Calculated properties

Ca7Co6O19 in P1 by DFT (r2SCAN) -> volume of the unit cell (32 atoms) 349.8 Å³
gallium arsenide (GaAs) in P4_2/mnm by DFT (LDA) -> unit cell volume 187.7 Å³, number of formula units Z 4